Q: What does r2SCAN+rVV10 give for cesium calcium chloride (P6₃/mmc)?
A: The unit cell volume is 315.6 Å³ and the number of formula units Z is 2.